Computed values

orthorhombic YAl4 (No. 74) by r2SCAN meta-GGA → unit cell volume 377.0 Å³, number of atoms in the cell 20
In (C2/m) by DFT (PBEsol) → cell volume (2 atoms) 51.86 Å³, volume per atom 25.93 Å³